cubic Li$_2$ScTl (#225)
functional: DFT (r2SCAN)
total magnetic moment per formula unit: 0.00 μB

monoclinic MgMnO$_2$ (#12)
functional: DFT (PBE)
total magnetic moment per formula unit: 0.00 μB

Sr3Ca2YAlSn5O18 (P21/m)
functional: HSEsol
total magnetic moment per formula unit: 0.00 μB

tetragonal Sr$_2$Ag$_3$Si$_5$ (#115)
functional: DFT (PBE)
total magnetic moment per formula unit: 0.00 μB

VO (Pm-3m)
functional: DFT (PBE)
total magnetic moment per formula unit: 0.00 μB

orthorhombic LaIrCu$_4$ (#65)
functional: DFT (r2SCAN)
total magnetic moment per formula unit: 0.00 μB

cubic Mn$_4$N$_3$ (#221)
functional: DFT (r2SCAN)
total magnetic moment per formula unit: 0.1 μB

monoclinic ZrV$_3$O$_9$ (#5)
functional: r2SCAN+U
remark: the magnetic order is undecided
total magnetic moment per formula unit: 1.00 μB